DFT results

[PW91] Zn2BVAs4 (I-4), (100) surface, 13.4 Å film (remark: doubtful: it includes the strain energy of another functional's geometry): surface energy = 0.98 J/m2
[r2SCAN+rVV10] YPt (Pm-3m, No. 221), (110) face: surface energy = 1.32 J/m2
[MACE-MPA-0+D3(BJ) (machine-learned potential)] wurtzite AlAs, (11-20) face, 10.0 Å film: surface energy = 0.83 J/m2
[r2SCAN meta-GGA] Pt5SiSb2 (I4/mcm, No. 140), (111) face (remark: perhaps lowered by a distortion): surface energy = 0.28 J/m2
[r2SCAN meta-GGA] W2Os3Pd3 (P-6m2, No. 187), (0001) face: surface energy = 1.42 J/m2
[r2SCAN+rVV10] Y5Th3Ru8 (Pm-3m, No. 221), (111) face: surface energy = 1.85 J/m2
[r2SCAN+rVV10] CaNiGe3 (I4mm, No. 107), (101) face, no spin: surface energy = 1.13 J/m2
[GGA-PBE] InAlN2 (I-42d, No. 122), (110) face, 10.1 Å film: surface energy = 1.71 J/m2
[r2SCAN meta-GGA] YNi2Ge2 (I4/mmm, No. 139), (103) face, no spin: surface energy = 1.21 J/m2
[GGA-PBEsol] Cs2PtCl3I3 (R3m, No. 160), (11-20) face, 4.0 Å film (remark: doubtful: it includes the strain energy of another functional's geometry): surface energy = 0.13 J/m2
[r2SCAN meta-GGA] MoSi2-type Ti2Pd (I4/mmm), (110) surface: surface energy = 2.12 J/m2
[r2SCAN meta-GGA] BaAuSn (Pnma, No. 62), (101) face: surface energy = 0.40 J/m2
[r2SCAN meta-GGA] Ta2GaC (R3m, No. 160), (01-12) face: surface energy = 2.16 J/m2
[r2SCAN+rVV10] Pd3HgH (Pm-3m), (111) surface: surface energy = 1.38 J/m2
[revPBE] FeRh2Ni (P-6m2, No. 187), (11-20) face, 7.8 Å film (remark: doubtful: it includes the strain energy of another functional's geometry): surface energy = 2.26 J/m2
[GGA-PBE] AuNbS2 (P-6m2, No. 187), (10-11) face: surface energy = 0.89 J/m2